DFT results

trigonal V₆C₅; PBEsol+DMFT at 600 K with a fixed double counting; magnetic-ion contribution to the states at the poorer edge of the DMFT gap (0 if there is no gap or a wide band sets it) 0.00 %
Ta₄Nb₂Mn₇H₃ in R32, double counting: fixed, bands: r2scan, kelvin: 600; r²SCAN+DMFT at 600 K with a fixed double counting; magnetic-ion contribution to the states at the poorer edge of the DMFT gap (0 if there is no gap or a wide band sets it) 0.00 %
Ti₃Mn₂H₂ in I4/mmm, double counting: fixed, bands: r2scan, kelvin: 600; r²SCAN+DMFT at 600 K with a fixed double counting; magnetic-ion contribution to the states at the poorer edge of the DMFT gap (0 if there is no gap or a wide band sets it) 0.00 %
Ru₂VSi in Fm3̄m, double counting: fixed, bands: pbesol, kelvin: 300; PBEsol+DMFT at 300 K with a fixed double counting; magnetic-ion contribution to the states at the poorer edge of the DMFT gap (0 if there is no gap or a wide band sets it) 0.00 %
MnCo₂B₄ in Immm, double counting: fixed, kelvin: 600; r²SCAN+DMFT at 600 K with a fixed double counting; magnetic-ion contribution to the states at the poorer edge of the DMFT gap (0 if there is no gap or a wide band sets it) 0.00 %
D019 Fe₃Sn in P6₃/mmc; r²SCAN+DMFT at 600 K with a fixed double counting; magnetic-ion contribution to the states at the poorer edge of the DMFT gap (0 if there is no gap or a wide band sets it) 0.00 %; DMFT lasting moment m averaged over the Fe sites 1.80 μ_B
FeCo₄Ga in C2/m; PBEsol+DMFT at 600 K with a fixed double counting; magnetic-ion contribution to the states at the poorer edge of the DMFT gap (0 if there is no gap or a wide band sets it) 0.00 %; DMFT lasting moment m averaged over the Fe sites 2.41 μ_B
CaCu5-type YFe₅ in P6/mmm; r²SCAN+DMFT at 600 K with a fixed double counting; magnetic-ion contribution to the states at the poorer edge of the DMFT gap (0 if there is no gap or a wide band sets it) 0.00 %; DMFT lasting moment m averaged over the Fe sites 1.48 μ_B
Sc₃NbFe₆Al₂ in P3m1, double counting: fixed, bands: pbesol, kelvin: 600; PBEsol+DMFT at 600 K with a fixed double counting; magnetic-ion contribution to the states at the poorer edge of the DMFT gap (0 if there is no gap or a wide band sets it) 0.00 %
FeBe in P4/mmm; PBEsol+DMFT at 600 K with a fixed double counting; magnetic-ion contribution to the states at the poorer edge of the DMFT gap (0 if there is no gap or a wide band sets it) 0.00 %
V₄MnFe₂ in P4/mmm, double counting: fixed, bands: r2scan, kelvin: 600; r²SCAN+DMFT at 600 K with a fixed double counting; magnetic-ion contribution to the states at the poorer edge of the DMFT gap (0 if there is no gap or a wide band sets it) 0.00 %
Cr₄ZnGaC₂ in P6₃/mmc, double counting: fixed, bands: pbesol, kelvin: 600; PBEsol+DMFT at 600 K with a fixed double counting; magnetic-ion contribution to the states at the poorer edge of the DMFT gap (0 if there is no gap or a wide band sets it) 0.00 %
CuNiO₃ in R3̄, double counting: following, bands: r2scan, kelvin: 600; r²SCAN+DMFT at 600 K with no U on the anions; magnetic-ion contribution to the states at the poorer edge of the DMFT gap (0 if there is no gap or a wide band sets it) 0.00 %
ordered LuFe₂Ge₀.₅Si₀.₅C in Amm2, double counting: fixed, bands: pbesol, kelvin: 600; PBEsol+DMFT at 600 K with a fixed double counting; magnetic-ion contribution to the states at the poorer edge of the DMFT gap (0 if there is no gap or a wide band sets it) 0.00 %
CrRu₄Ga₂Al in I4₁/amd; PBEsol+DMFT at 600 K with a fixed double counting; magnetic-ion contribution to the states at the poorer edge of the DMFT gap (0 if there is no gap or a wide band sets it) 0.00 %
Ni₄Pd₄Cu in I4mm; r²SCAN+DMFT at 600 K with a fixed double counting; magnetic-ion contribution to the states at the poorer edge of the DMFT gap (0 if there is no gap or a wide band sets it) 0.00 %
ScMn₆Ge₆ in P6/mmm; r²SCAN+DMFT at 600 K with a fixed double counting; magnetic-ion contribution to the states at the poorer edge of the DMFT gap (0 if there is no gap or a wide band sets it) 0.00 %
Ni₂Pd₃Ag in P4/mmm, double counting: fixed, kelvin: 600; PBEsol+DMFT at 600 K with a fixed double counting; magnetic-ion contribution to the states at the poorer edge of the DMFT gap (0 if there is no gap or a wide band sets it) 0.00 %
LiMgSc₅V₂N₈ in P3m1; r²SCAN+DMFT at 600 K with a fixed double counting; magnetic-ion contribution to the states at the poorer edge of the DMFT gap (0 if there is no gap or a wide band sets it) 0.00 %
molybdenum sesquioxide in R3̄c, double counting: following, bands: r2scan, kelvin: 600; r²SCAN+DMFT at 600 K; magnetic-ion contribution to the states at the poorer edge of the DMFT gap (0 if there is no gap or a wide band sets it) 0.00 %
B2 FeCo; PBEsol+DMFT at 600 K with a fixed double counting; magnetic-ion contribution to the states at the poorer edge of the DMFT gap (0 if there is no gap or a wide band sets it) 0.00 %; DMFT lasting moment m averaged over the Fe sites 2.40 μ_B
ScCo₂In in Fm3̄m, double counting: fixed, bands: pbesol, kelvin: 600; PBEsol+DMFT at 600 K with a fixed double counting; magnetic-ion contribution to the states at the poorer edge of the DMFT gap (0 if there is no gap or a wide band sets it) 0.00 %
CoNi6Pd in Fm-3m, double counting: fixed, bands: r2scan, kelvin: 600; r²SCAN+DMFT at 600 K with a fixed double counting; magnetic-ion contribution to the states at the poorer edge of the DMFT gap (0 if there is no gap or a wide band sets it) 0.00 %
MnB₃ in C2/m, double counting: fixed, bands: pbesol, kelvin: 600; PBEsol+DMFT at 600 K with a fixed double counting; magnetic-ion contribution to the states at the poorer edge of the DMFT gap (0 if there is no gap or a wide band sets it) 0.00 %; DMFT lasting moment m averaged over the Mn sites 0.16 μ_B
Sc6FeTe2 in P-62m, double counting: fixed, kelvin: 600; PBEsol+DMFT at 600 K with a fixed double counting; magnetic-ion contribution to the states at the poorer edge of the DMFT gap (0 if there is no gap or a wide band sets it) 0.00 %
HfTaMoFe₆ in I4₁md, double counting: fixed, bands: pbesol, kelvin: 600; PBEsol+DMFT at 600 K with a fixed double counting; magnetic-ion contribution to the states at the poorer edge of the DMFT gap (0 if there is no gap or a wide band sets it) 0.00 %
NiGaS₂ in I2₁2₁2₁, double counting: fixed, bands: pbesol, kelvin: 600; PBEsol+DMFT at 600 K with a fixed double counting; magnetic-ion contribution to the states at the poorer edge of the DMFT gap (0 if there is no gap or a wide band sets it) 58 %
L12 MnPt₃ in Pm3̄m; r²SCAN+DMFT at 600 K with a fixed double counting; magnetic-ion contribution to the states at the poorer edge of the DMFT gap (0 if there is no gap or a wide band sets it) 0.00 %; DMFT lasting moment m averaged over the Mn sites 3.91 μ_B
Fe3Ir13 in Im-3m, double counting: fixed, bands: r2scan, kelvin: 600; r²SCAN+DMFT at 600 K with a fixed double counting; magnetic-ion contribution to the states at the poorer edge of the DMFT gap (0 if there is no gap or a wide band sets it) 0.00 %
KLi₂BaNb₂As₄ in P4̄m2, double counting: fixed, bands: r2scan, kelvin: 600; r²SCAN+DMFT at 600 K with a fixed double counting; magnetic-ion contribution to the states at the poorer edge of the DMFT gap (0 if there is no gap or a wide band sets it) 0.00 %
Cu2Sb-type manganese aluminum germanide in P4/nmm; PBEsol+DMFT at 600 K with a fixed double counting; magnetic-ion contribution to the states at the poorer edge of the DMFT gap (0 if there is no gap or a wide band sets it) 0.00 %
CuV₂Se₄ in Fd3̄m, double counting: fixed, kelvin: 600; PBEsol+DMFT at 600 K with a fixed double counting; magnetic-ion contribution to the states at the poorer edge of the DMFT gap (0 if there is no gap or a wide band sets it) 0.00 %